Calculated properties

Formula & Space group & Theory & Volume of the unit cell (Z = 1) [Å³] \\
\hline
PbSnS2 & P3m1 & DFT-LDA & 117.7 \\